First-principles data

FeC$_{4}$O$_{4}$ in Ibam
functional: HSE06
theoretical band gap: 3.20 eV

SrSi7N10 in Pc, Si on N's site, site 2a at 0.2 0.16 0.33
functional: r2SCAN with HSE06 band edges
remark: further charges may be stable
zero phonon line (hole capture at charge -1): 3.06 eV
relaxation energy (hole capture at charge -1): 0.70 eV
mean phonon energy (hole capture at charge -1): 74 meV
classical barrier to nonradiative capture (hole capture at charge -1): 2.00 eV
emission peak if radiative (hole capture at charge -1): 2.36 eV
emission width at 300 K (hole capture at charge -1): 0.57 eV

Y-Pd-Al-Sn compound Y$_{2}$Pd$_{4}$AlSn$_{3}$ in P-4m2
functional: r2SCAN
electrons per atom (filled shells, Sn 5s): 1.3
band centre from the Fermi level (filled shells, Sn 5s): -8.03 eV
electrons per atom (filled shells, Sn 5p): 2.9
band centre from the Fermi level (filled shells, Sn 5p): -3.10 eV

LiCaMnCl5 in C2/c
functional: r2SCAN + SOC
magnetic anisotropy constant: 0.025 MJ/m³
magnetic anisotropy energy: 0.035 meV per magnetic atom

rubidium telluride Rb$_{2}$Te$_{2}$ in Pbam
functional: r2SCAN+rVV10
distance to the next valence band: 0.23 eV

strontium calcium telluride SrCaTe$_{2}$ in R-3m, hole transport
functional: HSE06 + SOC
Seebeck coefficient at 300 K (doping 1e+18 per cm³): 450 μV/K
Seebeck coefficient at 300 K (doping 1e+19 per cm³): 257 μV/K
Seebeck coefficient at 300 K (doping 1e+20 per cm³): 96 μV/K
Seebeck coefficient at 300 K (doping 1e+21 per cm³): 25 μV/K

B$_{3}$AsP$_{2}$ in Cmc2$_{1}$, (100) facet
functional: r2SCAN
surface energy: 1.53 J/m2

Nb-Mo-Ir compound Nb$_{6}$Mo$_{5}$Ir in Immm
functional: r2SCAN
permittivity at 633 nm (ε1): -7.0
permittivity at 633 nm (ε2): 31